Rb3LaSm2S6 (space group C2/m) was studied in r²SCAN+rVV10, where its hole eff. mass (a direction) equals 0.78 m₀, its effective hole mass parallel to b equals 0.78 m₀ and its hole effective mass mh* normal to the (001) plane equals 4.1 m₀.

Within Boltzmann equation in r²SCAN+rVV10, Cu₂BeSnTe₄ (space group I4̄, No. 82) is found to have a relative coherence contribution to the lattice thermal conductivity at 300 K (BTE, r2SCAN) of 0.57 %, a lattice thermal conductivity anisotropy ratio κ_max/κ_min at 300 K (BTE, r2SCAN) of 1.17, a lowest directional κL at 300 K (r2SCAN, phonon BTE) of 8.39 W/(m K), a ⟨Γ/ω⟩ (phonon BTE, r2SCAN, 300 K) of 1.01 % and an isotropic average of the lattice thermal conductivity tensor at 300 K (Boltzmann transport, r2SCAN meta-GGA) of 9.36 W/(m K).

LaIr2SnP (space group P4/nmm) was studied in DFT-r2SCAN, where its average La Bader charge equals 1.61 e, its average Ir Bader charge equals -0.86 e, its average Sn Bader charge equals 0.30 e and its average P Bader charge equals -0.19 e.

Au2RuBr6 (space group C2/c) was studied in r²SCAN+rVV10, where its average Au Bader charge equals 0.23 e, its average Ru Bader charge equals 1.02 e and its average Br Bader charge equals -0.25 e.